First-principles data

At the DFT (r2SCAN) level, a (112)-oriented BaAg2GaSn surface (No. 44) (terminated by half a layer of Ga, with Ag beneath) shows an E_vac − EF of 3.69 eV.

At the PBEsol+U level, the (001) surface of Rb2CrCl4 (I4/mmm) (7.9 Å film) shows an E_vac − EF of 2.83 eV.

At the DFT (r2SCAN) level, the (100) surface of Ti5Sn (P21/m) shows an E_vac − EF of 4.26 eV.

According to r²SCAN+rVV10, a (100)-oriented B20 RuGe surface (No. 198) has an E_vac − EF of 4.67 eV.

According to DFT (r2SCAN), the (11-26) surface of Sc3ON (R-3) has an E_vac − EF of 2.72 eV.

At the DFT (r2SCAN) level, a (100)-oriented CoGa3 surface (No. 136) (terminated by 2 Ga, with CoGa2 beneath) shows an E_vac − EF of 4.71 eV.

At the DFT (r2SCAN) level, a (010)-oriented Nd3Ni2Sn7 surface (No. 65) (terminated by half a layer of NdSn, with 2 Sn beneath) shows an E_vac − EF of 2.70 eV.

At the r²SCAN+rVV10 level, a (10-11)-oriented Ba4PdAs2 surface (No. 166) shows an E_vac − EF of 2.31 eV.

According to DFT (r2SCAN), the (001) surface of ScMnRh2 (P4/mmm) (ending in ScMn over 2 Rh) has an E_vac − EF of 2.88 eV.

According to DFT (r2SCAN), the (101) surface of T′-Nd2CuO4 (I4/mmm) (ending in O over Nd) has an E_vac − EF of 4.61 eV.

According to DFT (r2SCAN), the (301) surface of MnFe8 (I4/mmm) has an E_vac − EF of 4.73 eV.

At the DFT (r2SCAN) level, a (110)-oriented Fe5Ni3 surface (No. 65) (FeNi-terminated, with Fe beneath) shows an E_vac − EF of 4.17 eV.

At the DFT (r2SCAN) level, a (110)-oriented Mg2CoRh5B2 surface (No. 127) shows an E_vac − EF of 4.40 eV.

At the DFT (r2SCAN) level, a (10-10)-oriented LuCuSi surface (No. 194) (terminated by 2 Lu, with CuSi beneath) shows an E_vac − EF of 2.78 eV.

According to DFT (r2SCAN), a (100)-oriented Y2Fe2Si2C surface (No. 12) (Si-terminated, with Fe beneath) has an E_vac − EF of 4.54 eV.

At the hybrid DFT (HSE06) level, a (100)-oriented Hf2MoPtSi2 surface (No. 31) (film thickness 11.1 Å) shows an E_vac − EF of 3.95 eV.